DFT results

When antiperovskite Cr3SnN is calculated with DFT-r2SCAN, the volume of the unit cell is 69.32 Å³ and the number of atoms in the cell is 5. We ran DFT-r2SCAN on Cs3Be2F8 (R-3m) and found that its conventional cell volume (hexagonal axes) is 711.8 Å³, its number of atoms in the cell is 39 and its volume per atom is 18.25 Å³. We ran PET-OMat-S (machine-learned potential) on MnCo3 (Pm-3m) and found that its volume of the conventional unit cell (Z = 1) is 41.33 Å³. We ran DFT-PBEsol on Ru3CN2 (No. 38) and found that its cell volume (Z = 2) is 123.9 Å³. When Pd2AgZn (No. 225) is calculated with DFT-PBEsol, the unit cell volume (16 atoms) is 235.4 Å³ and the volume per atom is 14.71 Å³. We ran r²SCAN+rVV10 on La4IrSeS2 (No. 10) and found that its conventional cell volume is 213.6 Å³ and its number of formula units Z is 1. When ZrTaV4 (No. 119) is calculated with PET-OMAD-S (machine-learned potential), the cell volume (Z = 2) is 182.8 Å³. When SrAl4Ga2 (No. 25) is calculated with DFT-r2SCAN, the unit cell volume is 148.9 Å³ and the number of atoms in the cell is 7. When LiScRhSb (No. 216) is calculated with DFT-r2SCAN, the conventional cell volume is 262.9 Å³ and the number of atoms in the cell is 16. We ran EAM (force field) on A15 Mo3Pt and found that its unit cell volume is 128.3 Å³ and its number of formula units Z is 2. We ran PET-OMAD-S (machine-learned potential) on BaAl2S2Se2 (No. 66) and found that its volume of the unit cell is 747.1 Å³ and its number of formula units Z is 4. When In5Sc3N8 (No. 111) is calculated with DFT-PBEsol, the conventional cell volume is 240.1 Å³, the number of formula units Z is 1 and the volume per atom is 15.01 Å³.